First-principles data

Formula  Space group  Functional  Result  lab value
NiPd2Pt9  P4/mmm  DFT-r2SCAN  distance to the convex hull 1 meV/atom; cohesion energy 5.39 eV per atom; DOS at the Fermi level 1.37 per eV per atom; γ_bare 38.8 mJ/(mol K²); ρ 18.84 g/cc; SOC-corrected formation energy -0.052 eV per atom  -
La2CuAl  No. 11  DFT-r2SCAN  distance to the convex hull 27 meV/atom; cohesion energy 4.12 eV per atom; DOS at the Fermi level 0.52 per eV per atom; γ_bare 4.88 mJ/(mol K²); ρ 5.68 g/cc  -
Sc6Ge2BiTe3  No. 12  DFT-r2SCAN  distance to the convex hull 15 meV/atom; cohesion energy 4.58 eV per atom; DOS at the Fermi level 0.25 per eV per atom; γ_bare 7.1 mJ/(mol K²); ρ 5.71 g/cc; SOC-corrected formation energy -1.152 eV per atom  -
Ti2CoRh2CuAl2  No. 115  DFT-r2SCAN  distance to the convex hull 16 meV/atom; cohesion energy 5.26 eV per atom; DOS at the Fermi level 0.52 per eV per atom; γ_bare 9.84 mJ/(mol K²); ρ 7.30 g/cc  -
La6CoNiSn2  I4/mmm  DFT-r2SCAN  distance to the convex hull 53 meV/atom; cohesion energy 4.43 eV per atom; DOS at the Fermi level 0.49 per eV per atom; γ_bare 11.6 mJ/(mol K²); ρ 6.48 g/cc; SOC-corrected formation energy -0.477 eV per atom  -
TmRh4B4  P42/nmc  DFT-r2SCAN  distance to the convex hull 16 meV/atom; DOS at the Fermi level 0.45 per eV per atom; γ_bare 9.54 mJ/(mol K²); ρ 10.03 g/cc  -
Ag3Mg2PtO6  C2/m  DFT-r2SCAN  distance to the convex hull 0.0 meV/atom; cohesion energy 4.18 eV per atom; DOS at the Fermi level 0.58 per eV per atom; γ_bare 16.6 mJ/(mol K²); ρ 7.35 g/cc; SOC-corrected formation energy -1.297 eV per atom  -
La3Zn4Al2  C2/m  DFT-r2SCAN  distance to the convex hull 32 meV/atom; cohesion energy 3.19 eV per atom; DOS at the Fermi level 0.56 per eV per atom; γ_bare 11.79 mJ/(mol K²); ρ 5.73 g/cc  -
Zr3RuCu  No. 63  DFT-r2SCAN  distance to the convex hull 49 meV/atom; cohesion energy 5.77 eV per atom; DOS at the Fermi level 0.82 per eV per atom; γ_bare 9.70 mJ/(mol K²); ρ 7.87 g/cc  -
MnNb2Se4  No. 12  DFT-r2SCAN  distance to the convex hull 21 meV/atom; cohesion energy 4.74 eV per atom; DOS at the Fermi level 0.25 per eV per atom; γ_bare 4.13 mJ/(mol K²); ρ 6.46 g/cc  -
CrO2 (chromium(IV) oxide)  No. 62  DFT-r2SCAN  distance to the convex hull 71 meV/atom; cohesion energy 5.17 eV per atom; DOS at the Fermi level 0.19 per eV per atom; γ_bare 1.32 mJ/(mol K²); ρ 4.50 g/cc  CrO2 (P42/mnm): cohesive energy = 5.16 eV per atom, Sommerfeld coefficient = 2.499 mJ/(mol K²) (fit including T^3/2 magnon term, specific heat); CrO2 (rutile, P42/mnm): density = 4.89 g/cm³ (X-ray density)
Ni5Ge2  No. 66  DFT-r2SCAN  distance to the convex hull 45 meV/atom; cohesion energy 4.64 eV per atom; DOS at the Fermi level 0.65 per eV per atom; γ_bare 10.71 mJ/(mol K²); ρ 9.00 g/cc  -
Zr6InGa  No. 200  DFT-r2SCAN  distance to the convex hull 52 meV/atom; cohesion energy 5.22 eV per atom; DOS at the Fermi level 1.07 per eV per atom; γ_bare 20.16 mJ/(mol K²); ρ 7.02 g/cc  -
ZnInSnSe4  No. 74  r2SCAN+rVV10  distance to the convex hull 82 meV/atom; cohesion energy 3.23 eV per atom; DOS at the Fermi level 0.28 per eV per atom; γ_bare 4.62 mJ/(mol K²); ρ 5.81 g/cc; SOC-corrected formation energy -0.564 eV per atom  -
Fe2NiPt  No. 47  DFT-r2SCAN  distance to the convex hull 28 meV/atom; cohesion energy 5.13 eV per atom; DOS at the Fermi level 0.61 per eV per atom; γ_bare 5.72 mJ/(mol K²); ρ 12.01 g/cc; SOC-corrected formation energy -0.213 eV per atom  -
CaRu2B2  No. 15  DFT-r2SCAN  distance to the convex hull 10 meV/atom; cohesion energy 5.82 eV per atom; DOS at the Fermi level 0.41 per eV per atom; γ_bare 4.85 mJ/(mol K²); ρ 6.22 g/cc  -
Mo2AlB2  No. 127  DFT-r2SCAN  distance to the convex hull 0.0 meV/atom; cohesion energy 5.95 eV per atom; DOS at the Fermi level 0.45 per eV per atom; γ_bare 5.30 mJ/(mol K²); ρ 7.38 g/cc  -
La9Bi5O5  P4/n  r2SCAN+rVV10  distance to the convex hull 0.0 meV/atom; cohesion energy 5.80 eV per atom; DOS at the Fermi level 0.35 per eV per atom; γ_bare 15.6 mJ/(mol K²); ρ 7.56 g/cc; SOC-corrected formation energy -2.370 eV per atom  -
ScZr6In  P-6m2  DFT-r2SCAN  distance to the convex hull 49 meV/atom; cohesion energy 5.19 eV per atom; DOS at the Fermi level 0.49 per eV per atom; γ_bare 9.12 mJ/(mol K²); ρ 6.37 g/cc  -
Ta12Sn3As  No. 47  DFT-r2SCAN  distance to the convex hull 53 meV/atom; cohesion energy 6.87 eV per atom; DOS at the Fermi level 0.99 per eV per atom; γ_bare 37.3 mJ/(mol K²); ρ 14.9 g/cc; SOC-corrected formation energy -0.119 eV per atom  -
LaFe  No. 69  r2SCAN+rVV10  distance to the convex hull 228 meV/atom; cohesion energy 4.35 eV per atom; DOS at the Fermi level 0.72 per eV per atom; γ_bare 3.38 mJ/(mol K²); ρ 6.20 g/cc  -
La2Pd4Ga3Bi  No. 115  DFT-r2SCAN  distance to the convex hull 111 meV/atom; cohesion energy 4.31 eV per atom; DOS at the Fermi level 0.56 per eV per atom; γ_bare 13.2 mJ/(mol K²); ρ 8.90 g/cc; SOC-corrected formation energy -0.794 eV per atom  -
CaOs2P2  No. 139  DFT-r2SCAN  distance to the convex hull 0.0 meV/atom; cohesion energy 5.76 eV per atom; DOS at the Fermi level 0.26 per eV per atom; γ_bare 3.05 mJ/(mol K²); ρ 9.87 g/cc; SOC-corrected formation energy -0.710 eV per atom  -
SrEu2Al2Ge4  No. 12  DFT-r2SCAN  distance to the convex hull 0.0 meV/atom; cohesion energy 3.84 eV per atom; DOS at the Fermi level 0.15 per eV per atom; γ_bare 3.15 mJ/(mol K²); ρ 5.80 g/cc  -
ZnAl3  No. 166  DFT-r2SCAN  distance to the convex hull 19 meV/atom; cohesion energy 3.04 eV per atom; DOS at the Fermi level 0.34 per eV per atom; γ_bare 3.16 mJ/(mol K²); ρ 3.89 g/cc  -
Ca4PdAu3  No. 139  DFT-r2SCAN  distance to the convex hull 37 meV/atom; cohesion energy 3.62 eV per atom; DOS at the Fermi level 0.60 per eV per atom; γ_bare 11.36 mJ/(mol K²); ρ 7.74 g/cc; SOC-corrected formation energy -0.784 eV per atom  -
BaNbS3  P63/mmc  DFT-r2SCAN  distance to the convex hull 18 meV/atom; cohesion energy 5.21 eV per atom; DOS at the Fermi level 0.27 per eV per atom; γ_bare 3.15 mJ/(mol K²); ρ 4.57 g/cc  -
MnIrPtGa  I-4m2  DFT-r2SCAN  distance to the convex hull 9 meV/atom; cohesion energy 5.33 eV per atom; DOS at the Fermi level 0.20 per eV per atom; γ_bare 1.92 mJ/(mol K²); ρ 14.93 g/cc; SOC-corrected formation energy -0.587 eV per atom  -
PrPd2Si2  I4/mmm  DFT-r2SCAN  distance to the convex hull 0.0 meV/atom; DOS at the Fermi level 0.43 per eV per atom; γ_bare 5.00 mJ/(mol K²); ρ 7.61 g/cc  -
ScCu3Ga2  No. 194  DFT-r2SCAN  distance to the convex hull 35 meV/atom; cohesion energy 3.88 eV per atom; DOS at the Fermi level 0.30 per eV per atom; γ_bare 4.26 mJ/(mol K²); ρ 7.20 g/cc  -
Ba2AuS3  No. 71  r2SCAN+rVV10  distance to the convex hull 0.0 meV/atom; cohesion energy 4.60 eV per atom; DOS at the Fermi level 0.07 per eV per atom; γ_bare 1.02 mJ/(mol K²); ρ 5.68 g/cc; SOC-corrected formation energy -1.688 eV per atom  -
MgIr4  No. 87  DFT-r2SCAN  distance to the convex hull 76 meV/atom; cohesion energy 6.20 eV per atom; DOS at the Fermi level 0.56 per eV per atom; γ_bare 6.65 mJ/(mol K²); ρ 18.28 g/cc; SOC-corrected formation energy -0.152 eV per atom  -